DFT results

Formula & Symmetry & System & Theory & Formation energy per atom [eV per atom] \\
\hline
SnPd4Ca2GeSi2 & P4mm, No. 99 & (1,1) superlattice & hybrid DFT (HSE06) & -0.81 \\
AlZn3Mg2 & R-3m, No. 166 & - & DFT (r2SCAN) & -0.10 \\
MoGaYO6 & P2_1, No. 4 & - & DFT (r2SCAN) & -2.61 \\
ReCrSr2O6 & Fm-3m, No. 225 & - & DFT (r2SCAN) & -2.61 \\
Ru2MnGe & Fm-3m & - & DFT (r2SCAN) & -0.35 \\
Y5GeS4 & I4/m, No. 87 & - & DFT (r2SCAN) & -2.08 \\
Be3Bi2P4 & P21/m & - & r2SCAN+rVV10 & -0.21 \\
La2Zn3Sn6 & Cmcm & - & DFT (r2SCAN) & -0.45 \\
Ag8Ni & I4/mmm, No. 139 & - & DFT-PBEsol & 0.08 \\
Ga2IrHf6 & P-62m, No. 189 & - & DFT (r2SCAN) & -0.54 \\
Al4YLa & F-43m, No. 216 & - & DFT (r2SCAN) & -0.53 \\
In2NiAgAu2 & C2, No. 5 & - & DFT (r2SCAN) & -0.04 \\
Cu2HgSiS2Se2 & Fmm2, No. 42 & - & hybrid DFT (HSE06) & -0.46 \\
AlGaFe4Ta2 & R-3m, No. 166 & - & DFT (r2SCAN) & -0.22 \\
MoTaO4 & P-1, No. 2 & - & DFT (r2SCAN) & -2.57 \\
Pb2RbCl5 & P2_1/c, No. 14 & - & DFT (LDA) & -1.56 \\
InGaAsSb & R3m & - & PET-MAD-S 1.6 (machine-learned potential) & -0.27 \\
CrPdO2 & R-3m, No. 166 & - & r2SCAN+U & -1.67 \\
Be3MgO4 & Cm, No. 8 & - & DFT (LDA) & -2.88 \\
Hf30AuC15PBr29 & Cm, No. 8 & - & DFT (r2SCAN) & -1.32 \\
GaRu3Ti4 & P4/mmm, No. 123 & - & DFT (r2SCAN) & -0.71 \\
VLiOF3 & P2_1, No. 4 & - & r2SCAN+U & -2.98 \\
RuLa2Ca & P2_1/m, No. 11 & - & DFT (r2SCAN) & -0.20 \\
MnZr3 & P4/mmm, No. 123 & - & DFT (r2SCAN) & 0.01 \\